Simulation summary

formula; space group; functional; remark; result
2H-chromium disulfide; P6_3/mmc; r²SCAN+rVV10; -; "unsigned quadrupole coupling constant (QCC) of S 10.4 MHz; highest pure quadrupole resonance frequency of sulfur 5.19 MHz"
Co2GaGe; Fm-3m; PBEsol+DMFT; -; "largest long-lived d-shell local moment in the paramagnetic state 0.355 μ_B; maximum short-time (τ = 0) d-shell moment 1.375 μ_B; quasiparticle mass renormalisation 1.659"
Y2AgAu6; C2/m; r²SCAN; -; "intensity reflection coefficient at 450 nm 43 %; intensity reflection coefficient at 550 nm 51 %; intensity reflection coefficient at 633 nm 53 %; intensity reflection coefficient at 650 nm 54 %"
Th2Cd3Sn3; Pmmm; r²SCAN; -; "electron occupation of the 5s subshell per tin atom 1.5; DOS-weighted average of E − EF over occupied Sn 5s states -7.31 eV; electron occupation of the 5p subshell per tin atom 2.8; DOS-weighted average of E − EF over occupied Sn 5p states -2.63 eV"
SrCaAuP; F-43m; GGA-PBEsol; -; "C44 20.42 GPa; Poisson's ratio (Voigt–Reuss–Hill average) 0.278; speed of sound (longitudinal, polycrystalline) 3.878 km s⁻¹; speed of sound (shear waves, polycrystal) 2.150 km s⁻¹; Debye temperature from elastic constants 248.3 K"
LiZrSe2; P-3m1; r²SCAN; -; "rms vibrational amplitude of lithium in the c direction at 298 K 0.133 Å; 298 K rms displacement ⟨u_⊥c²⟩^(1/2) of lithium atoms 0.167 Å; rms vibrational amplitude of zirconium in the c direction at 298 K 0.082 Å; 298 K rms displacement ⟨u_⊥c²⟩^(1/2) of zirconium atoms 0.132 Å; rms vibrational amplitude of selenium in the c direction at 298 K 0.100 Å; 298 K rms displacement ⟨u_⊥c²⟩^(1/2) of selenium atoms 0.092 Å"
Sc5Zr3; Pmn2_1; r²SCAN; -; "mean Bader atomic volume of scandium 16.8 Å^3; mean Bader atomic volume of zirconium 35.9 Å^3"
InMo3Te3; P63/m; r²SCAN + SOC; The undoped crystal's own electrons and holes change the coefficient by 10 μV/K or more up to 10²⁰ per cm³ at 300 K, up to 10²⁰ at 600 K and up to 10²⁰ at 900 K, and the second set's often at heavier doping and lower temperature too. Those values, of which some even have their sign reversed, hang on the overlap, and on giving electrons and holes the same relaxation time. r2SCAN can close a real gap; "electrical conductivity per relaxation time σ/τ of the undoped material at 300 K 46 ×10¹⁸ per Ω m s; electrical conductivity per relaxation time σ/τ of the undoped material at 600 K 50 ×10¹⁸ per Ω m s; electrical conductivity per relaxation time σ/τ of the undoped material at 900 K 50 ×10¹⁸ per Ω m s"